Simulation summary

## Pd4Zn8In in #25
r²SCAN results
distance between nearest zinc atoms: 2.55 Å
shortest Pd–Zn distance: 2.63 Å
shortest Zn–In distance: 2.64 Å

## BaLa2O4 in Pnma, Mg on La's site, site 4c at 0.07 0.25 0.89
r²SCAN with HSE06 band edges results
remark: further charges may be stable
ε(-1/+1) − Ev: 0.88 eV
Ec − ε(-1/+1): 3.67 eV

## Ca5Ge2As in #140
r²SCAN results
interstitial electron count per f.u.: 0.38

## Cu2CdGeSeS3 in #8, Cm-ordered, unlike-pair fraction 67%
HSE06 results
mean atomic volume: 20.9 A^3/atom

## Os2B3 in #194
r²SCAN results
osmium 5d density of states at the Fermi energy per eV per osmium atom: 0.31
boron 2p density of states at the Fermi energy per eV per boron atom: 0.049

## Sr3Zn4Si2 in #12, ε_biax = +1.5% in the (001) plane
r²SCAN results
N(E) within ~0.2 eV of EF: 0.435 states/eV per atom
strain-induced change in total energy: 3.153 meV per atom
average of the two in-plane principal stresses (tension taken as positive): 1.543 GPa

## Cs3RbF in #14
r²SCAN+rVV10 results
cohesive energy: 1.94 eV atom⁻¹
density: 2.03 g/cm³

## Zr6MoIn5 in #10
r²SCAN results
mean net atomic charge of Zr from Bader analysis: 0.97 e
mean net atomic charge of Mo from Bader analysis: -1.11 e
mean net atomic charge of In from Bader analysis: -0.94 e

## BaPtGeO6 in #149
r²SCAN results
bulk modulus: 101 GPa

## ScRhZn11 in #12
r²SCAN results
bulk resistivity times mean free path along the axis where the product is largest: 16.1 ×10⁻¹⁶ Ω m²

## Sr6Co2RuO12 in C2/m
r²SCAN+U results
current spin polarization: 100 %

## Ho5Ni2Bi in #140
r²SCAN results
ħω_p (intraband, unscreened): 2.05 eV
unscreened plasma energy (minimum over polarisation directions): 1.99 eV
position of the lowest plasmon resonance: 13.77 eV
quasi-static Q_LSPR (−ε1/ε2) at 633 nm: 0.08
total solar absorptance of an opaque surface: 45 %
visible light transmittance of a 10 nm film: 31 %

## K2CdMnBr6 in #14
r²SCAN+U+rVV10 results
4p orbital population per Br atom (occupied states): 5.7
occupied Br 4p band center relative to the valence band maximum: -1.65 eV

## MgTiTeO6 in #150
r²SCAN results
mean atomic volume: 10.9 A^3/atom

## CuBrCl in #10
LDA results
magnetic moment per atom: 0.00 μB per atom

## CaGe3 in #166
r²SCAN results
absorptive part of the interband relative permittivity at 3 eV: 12
absorptive part of the interband relative permittivity at 5 eV: 6.1

## CaNi5As2 in #71, He_{i}
r²SCAN results
single-atom helium binding energy in the host: -2.04 eV
volume occupied by a single inserted He atom: 6.7 Å^3
change in the cell's net magnetic moment due to a single helium interstitial: -0.41 Bohr magnetons

## Tl3MnSb2Se6 in #12
r²SCAN+rVV10 results
magnetic moment per atom: 0.34 μB per atom

## Bi3SbO7 in #2, V_{O}, Wyck. 2i, x/a = 0.47, y/b = 0.38, z/c = 0.18
DD-RSH-CAM results
remark: further charges may be stable
ε(0/+2) − Ev: 2.54 eV
Ec − ε(0/+2): 1.64 eV

## MgSnN2 in #122
LDA results
mean atomic volume: 13.5 A^3/atom

## RbLi2TlBr6 in R3
r²SCAN+rVV10 results
zz component of the Rb electric-field-gradient tensor in its principal axis system: 3.58 ×10²¹ V/m²
asymmetry parameter η of the Rb EFG tensor: 0.00
absolute value of eQV_zz/h at the rubidium nucleus: 11.6 MHz
highest nuclear quadrupole resonance frequency of rubidium: 5.78 MHz
zz component of the Tl electric-field-gradient tensor in its principal axis system: 0.141 ×10²¹ V/m²
asymmetry parameter η of the Tl EFG tensor: 0.00

## C2H7Cl2MnNO2 in #15
r²SCAN+U+rVV10 results
zz component of the N electric-field-gradient tensor in its principal axis system: 0.86 ×10²¹ V/m²
asymmetry parameter η of the N EFG tensor: 0.88
absolute value of eQV_zz/h at the nitrogen nucleus: 0.424 MHz
highest nuclear quadrupole resonance frequency of nitrogen: 0.411 MHz
zz component of the Mn electric-field-gradient tensor in its principal axis system: -3.97 ×10²¹ V/m²
asymmetry parameter η of the Mn EFG tensor: 0.84

## Na2AgAs in #63, n-type carriers
r²SCAN + SOC results
remark: The undoped crystal's own electrons and holes change the coefficient by 10 μV/K or more up to 10¹⁸ per cm³ at 900 K, and the second set's often at heavier doping and lower temperature too. Those values hang on the gap, and on giving electrons and holes the same relaxation time. r2SCAN usually makes a gap too narrow. HSE06 gives these bands a gap of 1.22 eV
maximum power factor divided by relaxation time at 300 K with a Seebeck coefficient magnitude of at least 100 μV/K: 7.9 ×10¹⁰ W/(m K² s)

## SiGe channel with an a-La0.6Al0.4O1.5 dielectric
r²SCAN with hybrid band edges results
remark: a learned potential made the glass; this method failed its lab check
electron barrier from SiGe into La0.6Al0.4O1.5: 2.449 eV
hole barrier from SiGe into La0.6Al0.4O1.5: 2.639 eV